{"formula": "cubic SrPb3", "sg": "Pm-3m, #221", "xc": "PBE+D3(BJ)", "volume of the unit cell (Z = 1) [Å³]": 125.8}
{"formula": "orthorhombic CIAs", "sg": "Pmmn, #59", "xc": "PET-OMat-S+D3(BJ) (machine-learned potential)", "volume of the unit cell [Å³]": 190.4, "number of formula units Z": 2, "volume per atom [Å³]": 31.73}